Calculated properties

r²SCAN + spin-orbit coupling predicts that holes in SrCaZr2O6 (Cmmm) has a Seebeck coefficient at 300 K (doping 1e+18 per cm³) of 643 μV/K, a Seebeck coefficient at 300 K (doping 1e+19 per cm³) of 446 μV/K, a Seebeck coefficient at 300 K (doping 1e+20 per cm³) of 259 μV/K and a Seebeck coefficient at 300 K (doping 1e+21 per cm³) of 123 μV/K.
r²SCAN + spin-orbit coupling gives PtRb₂TeSe (Imm2) a r2SCAN gap with the coupling of 1.14 eV.
DFT-HSE06 predicts that the (Sc_Hf–W_Hf) defect complex in ZrHfO₄ (Pc) (alloy in an ordered configuration) has a transition level above valence band (+2/+1) of 0.45 eV, a transition level below conduction band (+2/+1) of 5.13 eV, a transition level above valence band (+1/0) of 3.25 eV, a transition level below conduction band (+1/0) of 2.33 eV, a transition level above valence band (0/-1) of 3.64 eV and a transition level below conduction band (0/-1) of 1.94 eV.
r²SCAN+rVV10 predicts that TiF₄ (C2/c) has a rms displacement along one axis at 0 K (Ti) of 0.049 Å and a rms displacement along one axis at 0 K (F) of 0.070 Å.
DFT-r2SCAN gives ZnVC (P2/m) a formation energy of -0.3 eV per atom.
DFT-r2SCAN gives Co₆Nb₃Ta₄ (R3̄m) a states at Fermi level with spin-orbit coupling of 0.93 per eV per atom and a cohesive energy with spin-orbit coupling of 6.03 eV/atom.
r²SCAN+U predicts that Mn₂SiO₆ (Pbcn) has a calculated band gap of 1.8 eV.
DFT-PBEsol gives vacancy-ordered double perovskite PtRb₂Cl₆ (Fm3̄m) a static dielectric constant of 6.
r²SCAN+rVV10 predicts that Th₂H₂TeS₂ (R3̄m) has a hole mass (in the ab plane) of 1.0 m_e and a hole mass (along c) of 1.7 m_e.
r²SCAN+rVV10 predicts that ZrCu₂Tl₂Te₄ (C222) has a shear modulus of 13 GPa and a Young's modulus of 35 GPa.
r²SCAN+rVV10 predicts that UYK₂Te₄ (P2/m) has an electrons per atom (filled shells, K 3p) of 6.0, a band centre from the valence band top (filled shells, K 3p) of -14.94 eV, an electrons per atom (filled shells, Y 4d) of 1.8, an electrons per atom (filled shells, U 6d) of 2.0, an electrons per atom (filled shells, U 5f) of 3.2 and a band centre from the valence band top (filled shells, U 5f) of -0.22 eV.
DFT-r2SCAN predicts that In₅V₃Sr (P1̄) has a volume of 24 Å³ per atom.
PET-OMat-S (machine-learned potential) predicts that RuW₂NbC₄ (Cmm2) has a formation energy of 0.0 eV per atom.
DFT-r2SCAN predicts that InRh₈La₃ (R3m) has a states at the Fermi level per eV per atom of its element (La 5d) of 0.51, a states at the Fermi level per eV per atom of its element (La 4f) of 0.082, a states at the Fermi level per eV per atom of its element (Rh 4d) of 1.01, a states at the Fermi level per eV per atom of its element (In 5s) of 0.50 and a states at the Fermi level per eV per atom of its element (In 5p) of 0.21.
DFT-r2SCAN gives Dy₃WO₉B (P6₃) a rms displacement at 298 K (O, c) of 0.082 Å and a rms displacement at 298 K (O, perpendicular to c) of 0.082 Å.
DFT-r2SCAN predicts that Al₆Ga₃Ag (Cmc2₁) has an interband ε2 (3 eV) of 9.0 and an interband ε2 (5 eV) of 2.1.
DFT-r2SCAN gives ReCa₂NaN₄ (Pmn2₁) an elastic constant (C11) of 113 GPa, an elastic constant (C12) of 78.9 GPa, an elastic constant (C13) of 60.9 GPa, an elastic constant (C22) of 113 GPa, an elastic constant (C23) of 49.9 GPa and an elastic constant (C33) of 52.0 GPa.
r²SCAN + spin-orbit coupling predicts that Na₂SeO₃ (P2₁/c) has a valence spin splitting of 0.00 meV, a valence spin splitting coefficient α of 0.00 eV Å, a conduction spin splitting of 0.00 meV and a conduction spin splitting coefficient α of 0.00 eV Å.
HSE06 + spin-orbit coupling predicts that holes in In2AsP (I-42d) has a Seebeck coefficient at 300 K (doping 1e+18 per cm³) of 458 μV/K, a Seebeck coefficient at 300 K (doping 1e+19 per cm³) of 266 μV/K, a Seebeck coefficient at 300 K (doping 1e+20 per cm³) of 113 μV/K and a Seebeck coefficient at 300 K (doping 1e+21 per cm³) of 44 μV/K.
HSE06 + spin-orbit coupling predicts that electrons in MgHfN2 (I41/amd) has a Seebeck coefficient at 600 K (doping 1e+18 per cm³) of -452 μV/K, a Seebeck coefficient at 600 K (doping 1e+19 per cm³) of -258 μV/K and a Seebeck coefficient at 600 K (doping 1e+20 per cm³) of -96 μV/K.
DFT-HSE06 predicts that Al₂Ge₂O₇ (C2/c) has a calculated least direct gap of 5.62 eV.
DFT-r2SCAN gives TiHf₃N₄ (Pmmm) a volume of 11 Å³ per atom.
r²SCAN+rVV10 predicts that TcBaO₄I (C2/m) has a hole mass (along c) of 0.62 m_e.
r²SCAN+rVV10 predicts that Ta4SeS (P4mm) has a net magnetic moment of 0.0 μB per atom.
r²SCAN+rVV10 gives C₃H₁₀Br₃NSn (P2₁) a gap slope with pressure of -269 meV/GPa, a calculated gap slope with log volume of 2.90 eV, a calculated least direct gap slope with log volume of 2.90 eV and a hydrostatic bulk modulus of 10.8 GPa.
AMSET without the carriers' screening of phonons (r²SCAN's bands fitted to HSE06's, with spin-orbit coupling) predicts that CuPt-ordered AlGaAs₂ (R3m) has a share of polar phonons in the pure crystal's scattering of holes at 600 K of 88 %, a ratio of the best axis's peak power factor with holes at 600 K by AMSET to the worst axis's at that doping of 1.1, a peak power factor with holes at 600 K by AMSET along the best axis of 32.1 μW/(cm K²), a conductivity with 10¹⁹ holes per cm³ at 600 K by AMSET of 93 S/cm and a mobility with 10¹⁹ holes per cm³ at 600 K by AMSET of 58 cm²/(V s).
r²SCAN+rVV10 gives SrNaAs (P6̄2m) a highest phonon frequency of 225 cm-1, a highest longitudinal phonon frequency at gamma of 221 cm-1, a mean phonon frequency of 134 cm-1, a Debye temperature of the mean phonon frequency of 258 K, a widest phonon gap of 0 cm-1 and a zero point energy of 25.0 meV/atom.
DFT-r2SCAN predicts that Ga₄NiSc (Cmcm) has a shear modulus of 50.9 GPa, a Young's modulus of 131 GPa, a Poisson ratio of 0.29, a density of 6.71 g/cm³, a hydrostatic bulk modulus of 104 GPa and a universal anisotropy index of 0.45.
HSE06 + spin-orbit coupling gives n-type carriers in Ga₂Ca (P6₃/mmc) a highest power factor over relaxation time (300 K) of 4.6 ×10¹⁰ W/(m K² s), a highest power factor over relaxation time (600 K) of 17 ×10¹⁰ W/(m K² s) and a highest power factor over relaxation time (900 K) of 35 ×10¹⁰ W/(m K² s).
DFT-r2SCAN predicts that BaSc2Ni9 (R-3m) has a net magnetic moment of 0.2 μB per atom.
vdW-DF-cx predicts that NbTlI₃Br₂Cl (P1) has a volume of 36 Å³ per atom.
DFT-r2SCAN predicts that Be₂CdSe₃ (Fdd2) has a bulk modulus of 67 GPa.